DFT results

[HSE] K2GeSe3 in P-1, V_{Se} defect, Wyckoff position 2i (0.37, 0.81, 0.92) (remark: further charges may be stable): (2+/1+) double donor level above the valence band = 0.32 eV, (2+/1+) double donor level below the conduction band = 2.34 eV, (1+/0) donor level above the valence band = 0.72 eV, (1+/0) donor level below the conduction band = 1.94 eV
[LDA] Ru3Co2Al5 in P2/m: D(E) averaged from about 0.2 eV below to about 0.2 eV above E_F = 0.688 states/eV per atom
[r²SCAN+rVV10] BSF in P21/m, T = 600 K: median free path of the heat carriers = 4.0 nm, median v_g of heat-carrying phonons = 3.6 km s⁻¹, median lifetime of the phonons responsible for heat conduction = 1.0 ps
[G0W0 from r²SCAN] CuFeO3 in R-3: G0W0/r2SCAN lowest spin-allowed direct bandgap = 0.92 eV, CBM spin splitting (G0W0, r²SCAN starting point) = 0.69 eV, spin splitting ΔE_VBM (G₀W₀/r²SCAN) = 0.54 eV